DFT results

rev-vdW-DF2 predicts that rhombohedral zinc aluminum selenide (R3m) has a volume of the conventional unit cell (hexagonal axes, 21 atoms) of 486.0 Å³.